Computed values

compound, space group, system, method, remark, result
hexagonal Sc3O, #182, -, SevenNet-0 (machine-learned potential), -, frequency of the lowest Γ-point optical mode (negative values denote imaginary frequencies) -235.6 1/cm
rhombohedral BaIrNiCu, #160, -, GGA-PBEsol, -, frequency of the lowest Γ-point optical mode (negative values denote imaginary frequencies) 49.51 1/cm
melt-quenched amorphous Ge26Te31Se43 (at.%), -, -, r²SCAN with HSE06's shift, "a learned potential made the glass; this method failed a lab check: Tauc gap, between like materials", calculated optical band gap Eg from the Tauc plot 1.152 eV
Ba2BiSbS5, Cmc21, holes, r²SCAN + spin-orbit coupling, "The undoped crystal's own electrons and holes change the coefficient by 10 μV/K or more up to 10²⁰ per cm³ at 300 K, up to 10²⁰ at 600 K and up to 10²⁰ at 900 K, and the second set's often at heavier doping and lower temperature too. Those values hang on the gap, and on giving electrons and holes the same relaxation time. r2SCAN can close a real gap. HSE06 gives these bands a gap of 0.22 eV", thermopower at 300 K for a doping level of 1e+18 cm⁻³ 29 μV/K; thermopower at 300 K for a doping level of 1e+19 cm⁻³ 64 μV/K; thermopower at 300 K for a doping level of 1e+20 cm⁻³ 122 μV/K